First-principles data

r²SCAN with HSE06 band edges predicts that a Cr-on-Y substitution in monoclinic Y₃BiO₃ in C2/m (Wyckoff site 4i, x = 0.13, y = 0, z = 0.9) (remark: further charges may be stable) has an ε(1−/2−) − E_v of 0.26 eV and an E_c − ε(1−/2−) of 0.45 eV.
r²SCAN with HSE06 band edges gives a vacancy on the K sublattice in tetragonal KNa₂O(OH) in I4mm (remark: further charges may be stable) an ε(0/1−) − E_v of 1.28 eV and an E_c − ε(0/1−) of 2.56 eV.
r²SCAN with HSE06 band edges predicts that a Cr-on-Te substitution in trigonal SrGeTeO₆ in P312 (remark: further charges may be stable) has an ε(1−/2−) − E_v of 3.98 eV and an E_c − ε(1−/2−) of 1.14 eV.
DD-RSH-CAM gives a Ga antisite on the Ge site in monoclinic BaGa₂Ge₂O₈ in P2₁/c (4e site (0.06, 0.08, 0.74)) (remark: further charges may be stable) an ε(0/1−) − E_v of 3.42 eV and an E_c − ε(0/1−) of 4.39 eV.
HSE06 hybrid DFT predicts that the Nb self-interstitial in tetragonal dysprosium niobate in I4₁/a (remark: further charges may be stable; 4f levels left out) has an ε(1+/0) − E_v of 4.29 eV, an E_c − ε(1+/0) of 1.17 eV, an ε(0/1−) − E_v of 4.52 eV and an E_c − ε(0/1−) of 0.94 eV.
HSE06 hybrid DFT predicts that a Tb-on-Sr substitution in trigonal SrZn₂As₂ in P-3m1 (remark: 4f levels left out) has an ε(1+/0) − E_v of 1.14 eV and an E_c − ε(1+/0) of 0.00 eV.
DD-RSH-CAM predicts that a vacancy on the O sublattice in Wadsley–Roth Nb₉O₂₁(PO₄) in I-4 (Wyckoff site 8g, x = 0.18, y = 0.78, z = 0.02) (remark: further charges may be stable; By its imaginary polar vibration the perfect crystal would distort at 0 K, and these numbers are for the undistorted form) has an ε(2+/1+) − E_v of 4.79 eV, an E_c − ε(2+/1+) of 0.00 eV, an ε(1+/0) − E_v of 4.79 eV and an E_c − ε(1+/0) of 0.00 eV.
HSE06 hybrid DFT predicts that a Si-on-Al substitution in zinc-blende aluminum arsenide (remark: further charges may be stable) has an ε(1+/0) − E_v of 2.05 eV and an E_c − ε(1+/0) of 0.04 eV. Experimentally, AlAs (F-43m) has a defect level below the conduction band of 0.07 eV (for Si, donor, approximate) and a defect level below the conduction band of 70 meV, or 0.07 eV (for Si, donor, approximate value, photoluminescence and cathodoluminescence).
HSE06 hybrid DFT predicts that Al on Zr's site in HfZrO4 in Pc (an ordered alloy) (remark: the host may rearrange around Al_Zr(+1)) has an ε(1+/0) − E_v of 0.52 eV and an E_c − ε(1+/0) of 5.06 eV.
HSE06 hybrid DFT gives a N-on-O substitution in monoclinic iodyl disulfate in P2₁/c (4e site (0.25, 0.22, 0.81)) an ε(1+/0) − E_v of 0.81 eV, an E_c − ε(1+/0) of 3.52 eV, an ε(0/1−) − E_v of 1.92 eV and an E_c − ε(0/1−) of 2.42 eV.
r²SCAN with HSE06 band edges predicts that a H interstitial in orthorhombic cesium tetrafluoroborate in Pnma has an ε(1+/1−) − E_v of 6.34 eV and an E_c − ε(1+/1−) of 3.69 eV.
r2SCAN meta-GGA gives Pd on In's site in amorphous In2O3 (mean over sites) (remark: the same calculation in HSE06 failed its lab check; a learned potential made the glass; only 3 of 6 sites gave a value) an ε(1−/2−) − E_v of 2.34 eV.